Computed values

1. Bi2Se2S [Immm]: r²SCAN+rVV10 volume of the unit cell (10 atoms) 290.6 Å³
2. Ni2Ge2STe3 [R3m]: HSE06 conventional cell volume (hexagonal axes) 551.8 Å³, number of formula units Z 3, volume per atom 22.99 Å³
3. GaSe [Fm-3m]: HISS volume of the unit cell 162.0 Å³, number of formula units Z 4, volume per atom 20.24 Å³
4. 2H-MnBaO$_3$ [P6$_3$/mmc]: PBEsol+U unit cell volume (10 atoms) 135.4 Å³, volume per atom 13.54 Å³